DFT results

When Pd8In2Te in P4/mmm, No. 123 is calculated with r2SCAN, the imaginary part of the interband dielectric function at 3 eV is 9.0 and the imaginary part of the interband dielectric function at 5 eV is 5.1.